compound, symmetry, theory, result
AuPSr₂, "Fm-3m, #225", PBEsol+D3(BJ), unit cell volume 388.8 Å³; number of atoms in the cell 16
CuNi₂O₃, "C2/c, #15", r2SCAN+U, unit cell volume (Z = 4) 224.2 Å³
BaGaPd, "C2/m, #12", r²SCAN, unit cell volume 331.6 Å³; number of atoms in the cell 12; volume per atom 27.63 Å³
Ag₂KRbSe₂, "P4mm, #99", HSE, unit cell volume 166.1 Å³; number of formula units Z 1
AgLi₃Se₈Y₄, "P-3m1, #164", GGA-PBEsol, unit cell volume (Z = 1) 361.2 Å³
FePt₂V, "Pmmn, #59", r²SCAN, unit cell volume (Z = 2) 112.5 Å³
AlGeTa, "Fdd2, #43", r²SCAN, unit cell volume (Z = 8) 385.0 Å³
AuMgZn₄, "F-43m, #216", r²SCAN, unit cell volume 364.8 Å³; number of atoms in the cell 24; volume per atom 15.20 Å³